## CeMg2Si2-type BaPd2As2(103) surface
r2SCAN results
surface formation energy: 0.75 J/m²

## V4WIr5(101) surface (space group P4/mmm), 10.8 Å film
vdW-DF3-opt2 results
remark: doubtful: it includes the strain energy of another functional's geometry
surface formation energy: 3.17 J/m²